HSE06 predicts that Sr3H5F (Cmcm) has a calculated minimum direct band gap of 2.46 eV and a calculated fundamental gap including spin–orbit effects of 2.46 eV.
r²SCAN+rVV10 predicts that C10H8CdN6S2 (Cmce) has a calculated minimum direct band gap of 2.35 eV.
HSE06 predicts that Fe1 La2 O6 Pd1 (#12) has a calculated minimum direct band gap of 1.86 eV.
HSE06 predicts that Ca1 Cl2 Cu2 O4 Sr2 (#139) has a calculated minimum direct band gap of 3.47 eV.
GW (G0W0@r²SCAN) gives As4 Cd2 Si1 Sn1 (#82) a calculated minimum direct band gap of 0.90 eV, a Z$_{VBM}$ of 0.75, a quasiparticle weight at the conduction band minimum of 0.77, a calculated fundamental gap including spin–orbit effects of 0.83 eV and a calculated SOC-corrected minimum direct gap of 0.83 eV.
HSE06 predicts that Cu1 S2 Y1 (#122) has a calculated minimum direct band gap of 2.61 eV.
HSE06 gives C10H8Cl2I2N2Pt (C2/c) a calculated minimum direct band gap of 3.72 eV, a calculated fundamental gap including spin–orbit effects of 3.44 eV and a calculated SOC-corrected minimum direct gap of 3.44 eV.
r²SCAN+rVV10 gives Fr2 Mn1 S4 Ti1 (#70) a calculated minimum direct band gap of 1.69 eV and a calculated fundamental gap including spin–orbit effects of 1.27 eV.
HSE06 gives Ba1 F7 Mo1 Zn1 (#14) a calculated minimum direct band gap of 4.53 eV.
r²SCAN gives Sr3Sn2 (P43212) a calculated minimum direct band gap of 0.75 eV and a calculated fundamental gap including spin–orbit effects of 0.46 eV.
HSE06 gives As2 Cd1 (#14) a calculated minimum direct band gap of 0.64 eV.
HSE06 predicts that Ag2 F7 Pd1 (#15) has a calculated minimum direct band gap of 1.24 eV.
HSE06 predicts that O1 Pa1 Rb1 Se2 (#11) has a calculated minimum direct band gap of 3.11 eV, a calculated fundamental gap including spin–orbit effects of 3.04 eV and a calculated SOC-corrected minimum direct gap of 3.06 eV.
r²SCAN gives LuSiO (R-3m) a calculated minimum direct band gap of 1.27 eV.
r²SCAN+U predicts that K4BaNp3O12 (Im-3m) has a calculated minimum direct band gap of 2.38 eV and a calculated fundamental gap including spin–orbit effects of 1.52 eV.
HSE06 predicts that C$_{16}$H$_{17}$NO$_4$ (#4) has a calculated minimum direct band gap of 4.58 eV and a calculated fundamental gap including spin–orbit effects of 4.53 eV.
HSE06 gives K2Bi2SnS6 (C2/m) a calculated minimum direct band gap of 2.32 eV, a calculated fundamental gap including spin–orbit effects of 1.69 eV and a calculated SOC-corrected minimum direct gap of 1.82 eV.
HSE06 gives I6 In2 K1 Tl3 (#12) a calculated minimum direct band gap of 2.43 eV, a calculated fundamental gap including spin–orbit effects of 2.24 eV and a calculated SOC-corrected minimum direct gap of 2.24 eV.
HSE06 gives Ba3 Bi1 N1 (#166) a calculated minimum direct band gap of 1.35 eV.
HSE06 gives Na3 Np2 S6 Sc1 (#12) a calculated minimum direct band gap of 1.66 eV.
HSE06+D3 predicts that zinc-blende GaP (#216) has a calculated minimum direct band gap of 3.03 eV, a calculated fundamental gap including spin–orbit effects of 2.18 eV, a volumetric mass density of 4.24 g/cc and a formation energy ΔE$_{cp}$ relative to the most competing phases of -406 meV per atom. In the lab, GaP (F-43m) shows a smallest direct gap of 2.77 eV (E0 transition), a band gap of 2.24 eV (p-type) and a density of 4130 kg/m³ (cubic -43m).
HSE06 predicts that Cl6 In1 K1 Pb1 (#163) has a calculated minimum direct band gap of 4.87 eV, a calculated fundamental gap including spin–orbit effects of 4.65 eV and a calculated SOC-corrected minimum direct gap of 4.71 eV.
HSE06 predicts that C12H8BrCuN2 (P-1) has a calculated minimum direct band gap of 2.20 eV and a calculated fundamental gap including spin–orbit effects of 2.20 eV.
r²SCAN+rVV10 predicts that Br2 Cl1 Nb1 O1 (#5) has a calculated minimum direct band gap of 2.34 eV.
HSE06 gives Al2 P3 Rb3 (#11) a calculated minimum direct band gap of 2.38 eV and a calculated fundamental gap including spin–orbit effects of 2.36 eV.
QSGW predicts that Cd2 Sb2 Sr1 (#164) (on the r2SCAN+rVV10 structure) has a calculated minimum direct band gap of 0.86 eV.
HSE06 gives Cd1 Se2 (#58) a calculated minimum direct band gap of 1.26 eV.
r²SCAN gives Rb3Ca(PO4)2 (C2/m) a calculated minimum direct band gap of 0.26 eV.
HISS gives Al3 Li1 N4 Sr1 (#2) (on the r2SCAN structure) a calculated minimum direct band gap of 5.06 eV.
HSE06 predicts that In1 K1 O8 Se2 (#148) has a calculated minimum direct band gap of 5.08 eV and a calculated fundamental gap including spin–orbit effects of 4.91 eV.
r²SCANh gives O3-LiVO$_2$ a calculated minimum direct band gap of 2.20 eV.
HSE06 predicts that As1 Cr1 O4 (#109) has a calculated minimum direct band gap of 2.46 eV.